Task: estimate the r²SCAN+rVV10 result for Na3Pr2HoSe6 (C2/m) (remark: 4f levels left out).
Answer: hull distance 5 meV per atom and volumetric mass density 5.17 g/cc

Q: What does r²SCAN+U give for MnBa2F6 (No. 164)?
A: The hull distance is 12 meV per atom and the volumetric mass density is 5.43 g/cc.

Task: estimate the r²SCAN+rVV10 result for DyLa2K3Te6 (No. 12) (remark: 4f levels left out).
Answer: hull distance 5 meV per atom, volumetric mass density 4.93 g/cc and formation energy per atom including spin-orbit coupling -1.698 eV per atom

Q: What does r²SCAN+rVV10 give for In2CeCs2As4 (No. 12)?
A: The hull distance is 5 meV per atom, the E_coh per atom is 3.41 eV per atom and the volumetric mass density is 5.43 g/cc.

Task: estimate the DFT-r2SCAN result for LuI3O9 (No. 14).
Answer: hull distance 0.0 meV per atom, E_coh per atom 3.63 eV per atom, volumetric mass density 5.88 g/cc and formation energy per atom including spin-orbit coupling -1.019 eV per atom
Measurements on LuI3O9 (phase not stated) find a density of 6.12 g/cm³ (calculated X-ray density) and a formation enthalpy of -1339 kJ/mol (298.15 K).

Q: What does r²SCAN+U give for IrNiAgF6 (No. 163)?
A: The hull distance is 51 meV per atom, the volumetric mass density is 6.15 g/cc and the formation energy per atom including spin-orbit coupling is -1.716 eV per atom.

Task: estimate the r²SCAN+rVV10 result for Ti2MnS6 (No. 12).
Answer: hull distance 23 meV per atom, E_coh per atom 4.78 eV per atom and volumetric mass density 3.26 g/cc

Q: What does r²SCAN+U give for Ni2Ag5F12 (No. 12)?
A: The hull distance is 31 meV per atom and the volumetric mass density is 5.59 g/cc.

Task: estimate the r²SCAN+rVV10 result for SnLa2Cl2 (No. 164).
Answer: hull distance 24 meV per atom, E_coh per atom 4.87 eV per atom, volumetric mass density 5.09 g/cc and formation energy per atom including spin-orbit coupling -1.961 eV per atom

Q: What does DFT-r2SCAN give for BiCaTeO6 (No. 163)?
A: The hull distance is 97 meV per atom, the E_coh per atom is 4.23 eV per atom, the volumetric mass density is 6.08 g/cc and the formation energy per atom including spin-orbit coupling is -1.536 eV per atom.

Q: What does r²SCAN+rVV10 give for ZnBi2Cs2Se5 (No. 62)?
A: The hull distance is 0.0 meV per atom, the E_coh per atom is 3.11 eV per atom, the volumetric mass density is 5.83 g/cc and the formation energy per atom including spin-orbit coupling is -0.862 eV per atom.

Task: estimate the r²SCAN+U result for MnCaO2 (No. 11).
Answer: hull distance 23 meV per atom and volumetric mass density 4.28 g/cc

Q: What does DFT-r2SCAN give for Na3Eu2B3O9 (No. 38)?
A: The hull distance is 15 meV per atom, the E_coh per atom is 5.71 eV per atom and the volumetric mass density is 4.64 g/cc.

Q: What does r²SCAN+rVV10 give for Mg2CuRb3Br9 (No. 12)?
A: The hull distance is 47 meV per atom, the E_coh per atom is 3.11 eV per atom and the volumetric mass density is 4.15 g/cc.

Q: What does r²SCAN+rVV10 give for C13H8AgF3N4O3S2 (No. 2)?
A: The hull distance is 316 meV per atom, the E_coh per atom is 4.97 eV per atom and the volumetric mass density is 2.20 g/cc.

Q: What does r²SCAN+rVV10 give for C12H9BrN2O2S (No. 2)?
A: The hull distance is 297 meV per atom, the E_coh per atom is 5.05 eV per atom and the volumetric mass density is 1.88 g/cc.

Task: estimate the r²SCAN+rVV10 result for PbTcBr6 (C2/m).
Answer: hull distance 51 meV per atom, E_coh per atom 3.03 eV per atom, volumetric mass density 4.68 g/cc and formation energy per atom including spin-orbit coupling -0.661 eV per atom

Q: What does DFT-r2SCAN give for TiAmSbO6 (No. 149)?
A: The hull distance is 21 meV per atom, the E_coh per atom is 5.61 eV per atom, the volumetric mass density is 7.14 g/cc and the formation energy per atom including spin-orbit coupling is -2.664 eV per atom.

Task: estimate the r²SCAN+rVV10 result for Os2La10I15 (No. 2).
Answer: hull distance 0.0 meV per atom, E_coh per atom 4.47 eV per atom, volumetric mass density 5.58 g/cc and formation energy per atom including spin-orbit coupling -1.446 eV per atom

Task: estimate the DFT-r2SCAN result for MgPb2TeO6 (No. 225).
Answer: hull distance 6 meV per atom, E_coh per atom 4.28 eV per atom, volumetric mass density 8.64 g/cc and formation energy per atom including spin-orbit coupling -1.537 eV per atom

Task: estimate the DFT-r2SCAN result for AlInN2 (No. 122).
Answer: hull distance 35 meV per atom, E_coh per atom 4.72 eV per atom and volumetric mass density 5.54 g/cc

Q: What does DFT-r2SCAN give for U2K2O7 (No. 74)?
A: The hull distance is 0.0 meV per atom, the E_coh per atom is 6.03 eV per atom, the volumetric mass density is 5.93 g/cc and the formation energy per atom including spin-orbit coupling is -3.117 eV per atom.
When U2K2O7 (R-3m) is measured, the formation enthalpy is -3250.5 kJ/mol (298.15 K, solution calorimetry).

Q: What does r²SCAN+rVV10 give for NpK2Rb3S6 (No. 12)?
A: The hull distance is 123 meV per atom, the E_coh per atom is 3.62 eV per atom, the volumetric mass density is 3.51 g/cc and the formation energy per atom including spin-orbit coupling is -1.336 eV per atom.

Task: estimate the r²SCAN+U result for Np2KCsO7 (No. 123).
Answer: hull distance 35 meV per atom and volumetric mass density 6.53 g/cc

Task: estimate the r²SCAN+rVV10 result for AmAgCs2Cl6 (No. 225).
Answer: hull distance 2 meV per atom, E_coh per atom 3.60 eV per atom, volumetric mass density 4.45 g/cc and formation energy per atom including spin-orbit coupling -2.092 eV per atom

Q: What does DFT-r2SCAN give for PdCuLi2Cl6 (No. 1)?
A: The hull distance is 51 meV per atom, the E_coh per atom is 3.10 eV per atom and the volumetric mass density is 3.18 g/cc.

Task: estimate the DFT-r2SCAN result for BaGa2O3S (Imm2).
Answer: hull distance 14 meV per atom, E_coh per atom 4.93 eV per atom and volumetric mass density 4.85 g/cc

Q: What does r²SCAN+U give for UNa2RbBr6 (No. 146)?
A: The hull distance is 34 meV per atom and the volumetric mass density is 3.99 g/cc.

Q: What does r²SCAN+rVV10 give for C4H5FO2 (P21/c)?
A: The hull distance is 218 meV per atom, the E_coh per atom is 4.71 eV per atom and the volumetric mass density is 1.57 g/cc.

Task: estimate the DFT-r2SCAN result for Cs4B2O5 (No. 8).
Answer: hull distance 23 meV per atom, E_coh per atom 4.83 eV per atom and volumetric mass density 4.35 g/cc

Task: estimate the DFT-r2SCAN result for RhSbS (Pbca).
Answer: hull distance 7 meV per atom, E_coh per atom 4.32 eV per atom, volumetric mass density 7.51 g/cc and formation energy per atom including spin-orbit coupling -0.665 eV per atom
Experimentally, RhSbS (pyrite type, P213) has a density of 7.79 g/cm³ (298 K, ordered, X-ray density).

Q: What does r²SCAN+rVV10 give for MgNa3K3Br8 (No. 166)?
A: The hull distance is 24 meV per atom, the E_coh per atom is 3.16 eV per atom and the volumetric mass density is 3.03 g/cc.